Computed values

When monoclinic Ta$_4$AgS$_8$ (Pm) is calculated with r²SCAN+rVV10, the elastic modulus c$_{46}$ is -3.1 GPa.

We ran DFT-HSE06 on C10H21ClN2O (P21) and found that its calculated VBM–CBM gap is 4.0 eV.

We ran r²SCAN+SOC on holes in Sb8Se3S9 (P-1) (remark: The undoped crystal's own electrons and holes change the coefficient by 10 μV/K or more up to 10¹⁸ per cm³ at 900 K, and the second set's often at heavier doping and lower temperature too. Those values hang on the gap, and on giving electrons and holes the same relaxation time. r2SCAN usually makes a gap too narrow. In the DFT code and without spin-orbit coupling, HSE06 gives these bands a gap of 1.68 eV) and found that its maximum S²σ/τ at room temperature is 7.7 ×10¹⁰ W/(m K² s), its maximum S²σ/τ at 600 K is 15 ×10¹⁰ W/(m K² s) and its maximum S²σ/τ at 900 K is 19 ×10¹⁰ W/(m K² s).

When non-crystalline Si-La-Ca-O (cation ratio Si:La:Ca = 58:30:12) is calculated with r²SCAN+rVV10 (remark: a learned potential made the glass), the volumetric mass density is 3.91 g cm⁻³.